Calculated properties

| Compound | Space group | Method | Magnetic moment per atom [μB per atom] |
|---|---|---|---|
| Pt6HgIn5 | P-6m2, hexagonal | r²SCAN+rVV10 | 0.00 |
| Na2HgCd | F-43m, cubic | r2SCAN | 0.00 |
| H2BrClO5 | Cm, monoclinic | r²SCAN+D4 | 0.00 |
| KSi2N3 | P2_1/c, monoclinic | HSE06 | 0.00 |